Computed values

DFT-PBEsol run on BeCu2SiS4 [I-4] finished: energy relative to the ordered I-42m structure = -32.86 meV atom⁻¹
r2SCAN0 run on CuZn2AlTe4 [#40] (remark: doubtful: it includes the strain energy of another functional's geometry) finished: energy relative to the ordered I-42m structure = 15.32 meV atom⁻¹